Calculated properties

compound, symmetry, method, result
Al3MnSr, Pm-3m, DFT (PBEsol), unit cell volume 99.67 Å³; number of formula units Z 1
GaAlCu4Nb2, P4/mmm, r2SCAN meta-GGA, cell volume V 110.8 Å³; number of atoms in the cell 8